Simulation summary

[DFT-r2SCAN] KAlO2 (Pbca), -0.8% biaxial strain in the (001) plane: total energy per atom referenced to zero strain = 0.601 meV/atom, average in-plane stress (tensile positive) = -0.855 GPa
[DFT-r2SCAN] In1 Ni6 Sb1 (Pmm2, No. 25) (remark: metallic, and in good metals electrons carry most of the heat): K/μ = 2.94, compressional wave velocity = 5.22 km s⁻¹, transverse elastic wave velocity v_t = 2.53 km s⁻¹, average acoustic velocity = 2.84 km s⁻¹, T_Debye = 364 K, minimum phonon thermal conductivity = 1.1 W m-1 K-1
[r2SCAN+rVV10 with dielectric-dependent hybrid r2SCAN band edges] I-42d ZnSiAs2(110) on P-4m2 AlInP2(100) [zincblende (110)], fit 2 (remark: not checked against measurements): VBO (film − the substrate) = 0.59 eV, CBO (film − the substrate) = -0.01 eV
[DFT-HSE06] F1 Li2 N2 Ta1 (Pmmn, No. 59): calculated E_g^dir = 2.77 eV